Simulation summary

crystal, symmetry, case, method, remark, result
AgCuGa2Se4, I-4, -, DFT (r2SCAN), -, density 5.58 g/cm³; energy above competing phases 11 meV/atom; cohesive energy 3.36 eV/atom
LaCoF5, C2/c, -, r2SCAN+U, -, quadrupole coupling size (Co) 89.9 MHz; highest NQR line (Co) 18.4 MHz
PtNiGe2Si2, R-3m, -, DFT (LDA), -, density of states within about 0.2 eV of the Fermi level 0.340 states/eV per atom
a-ZnSnO (atomic ratio Zn:Sn:O = 20:20:60), -, "Ti_Sn defect, mean over sites", hybrid DFT (HSE06), this method missed its lab check; a learned potential made the glass, vertical level above valence band (charge +1 to 0) 2.02 eV; vertical level below conduction band (charge +1 to 0) 0.49 eV
In2SnO5, Cmcm, -, hybrid DFT (HSE06), -, calculated least direct gap 3.09 eV; density 6.32 g/cm³
rhombohedral Bi2GeTe4(0001) contacted by tetragonal YSi2(101), -, -, r2SCAN+rVV10 with HSE06 band edges, this method failed a lab check: a barrier's change between two metals on one substrate, hole barrier 0.689 eV
In3Sn2, R-3m, -, DFT (r2SCAN), -, states at the Fermi level per eV per atom of its element (In 5s) 0.14; states at the Fermi level per eV per atom of its element (In 5p) 0.31; states at the Fermi level per eV per atom of its element (Sn 5s) 0.092; states at the Fermi level per eV per atom of its element (Sn 5p) 0.43
Zr2Rh3In, P-3m1, -, DFT (r2SCAN), -, states at the Fermi level per eV per atom of its element (Zr 4d) 0.63; states at the Fermi level per eV per atom of its element (Rh 4d) 0.90; states at the Fermi level per eV per atom of its element (In 5s) 0.043; states at the Fermi level per eV per atom of its element (In 5p) 0.49
Cs2KIrO6, Fm-3m, -, TASK, -, mean electron mass 1.56 m_e
Mn3Al5, I4/mmm, -, DFT (r2SCAN), -, net moment 0.3 μB/atom
ZnAu2F8, P21/c, In on Zn's site, r2SCAN with HSE06 band edges, further charges may be stable, emission width at 300 K (hole capture at charge 0) 0.64 eV
AcCoH6, R-3m, -, DFT (r2SCAN), -, field gradient Vzz (Ac) 14.7 ×10²¹ V/m²; field gradient's asymmetry (Ac) 0.00; field gradient Vzz (Co) -2.61 ×10²¹ V/m²; field gradient's asymmetry (Co) 0.00; quadrupole coupling size (Co) 26.6 MHz; highest NQR line (Co) 5.69 MHz